Calculated properties

compound, space group, theory, unit cell volume (Z = 2) [Å³]
tetragonal strontium lanthanum gallate, I4mm, PET-MAD-S 1.6 (machine-learned potential), 185.8